{"formula": "Nb2CS2–1L InSe interface", "xc": "r2SCAN+rVV10", "work of separation without relaxation [J/m^2]": 0.257, "interface distance d [Å]": 3.31, "WF of the contact [eV]": 5.88, "shift of the vacuum level caused by the 2D overlayer [eV]": -0.243}
{"formula": "monolayer SnO on Cu(110)", "xc": "r2SCAN+rVV10", "work of separation without relaxation [J/m^2]": 1.21, "interface distance d [Å]": 2.18, "WF of the contact [eV]": 4.50, "shift of the vacuum level caused by the 2D overlayer [eV]": -0.656}